First-principles data

compound	symmetry	case	theory	result
Cu$_2$Ga$_2$Te$_3$S	C2	N replacing S	HSE06	transition level above valence band (0/-1) 0.04 eV; transition level below conduction band (0/-1) 1.44 eV
Ba3Pt2Sn7	Cmmm	-	r2SCAN	elastic constant (C11) 95.9 GPa; elastic constant (C12) 42.4 GPa; elastic constant (C13) 34.1 GPa; elastic constant (C22) 105 GPa; elastic constant (C23) 33.7 GPa; elastic constant (C33) 85.8 GPa